{"compound": "trigonal HfVCrN3", "space_group": "P3m1, No. 156", "method": "SevenNet-0 (machine-learned potential)", "unit cell volume [Å³]": 58.43, "number of formula units Z": 1}
{"compound": "tetragonal MgNa2GeS4", "space_group": "I-4, No. 82", "method": "DFT-r2SCAN", "volume of the unit cell [Å³]": 380.6, "number of formula units Z": 2}
{"compound": "GeSc2Se2Te2", "space_group": "I-4m2", "method": "DFT-PBE", "conventional cell volume [Å³]": 373.7, "number of formula units Z": 2}
{"compound": "V2Ru2Ga", "space_group": "Cmcm", "method": "r2SCAN+SOC", "cell volume V [Å³]": 267.2, "number of atoms in the cell": 20}
{"compound": "Zn2TaNb3N8", "space_group": "R-3m", "method": "MACE-MPA-0 (machine-learned potential)", "unit cell volume (hexagonal axes) [Å³]": 508.3, "number of atoms in the cell": 42}
{"compound": "orthorhombic MgGaInO4", "space_group": "Imma, No. 74", "method": "optB88-vdW+U", "conventional cell volume [Å³]": 332.4, "number of formula units Z": 4}
{"compound": "β-potassium chromate(VI)", "method": "r2SCAN0", "conventional cell volume (28 atoms) [Å³]": 457.0, "volume per atom [Å³]": 16.32}
{"compound": "monoclinic CuPdNi3", "space_group": "C2/m, No. 12", "method": "DFT-r2SCAN", "volume of the unit cell [Å³]": 233.6, "number of atoms in the cell": 20}
{"compound": "Dy2O3", "space_group": "Ia-3", "method": "DFT-r2SCAN", "conventional cell volume (80 atoms) [Å³]": 1190}
{"compound": "Ni7In2GaN2", "space_group": "Amm2", "method": "revTPSS", "volume of the conventional unit cell [Å³]": 273.6, "number of atoms in the cell": 24}
{"compound": "MoFe3Co", "space_group": "P1", "method": "DFT-r2SCAN", "remark": "doubtful", "cell volume (Z = 1) [Å³]": 61.70}
{"compound": "tetragonal BiRaCs", "space_group": "P4/nmm, No. 129", "method": "DFT-PBE", "unit cell volume [Å³]": 356.4, "number of formula units Z": 2}
{"compound": "BaLaTe2F", "space_group": "P4/nmm", "method": "DFT-HSE06", "unit cell volume [Å³]": 333.9, "number of atoms in the cell": 10}
{"compound": "monoclinic Co3NiPt2", "space_group": "C2/m, No. 12", "method": "DFT-PBEsol", "cell volume V (Z = 2) [Å³]": 146.5, "volume per atom [Å³]": 12.21}
{"compound": "tetragonal Pd5CoSi3", "space_group": "I-4m2, No. 119", "method": "DFT-r2SCAN", "cell volume [Å³]": 264.1, "number of atoms in the cell": 18}
{"compound": "orthorhombic Ni2PuGeH", "space_group": "Cmcm, No. 63", "method": "DFT-r2SCAN", "volume of the conventional unit cell (20 atoms) [Å³]": 267.8}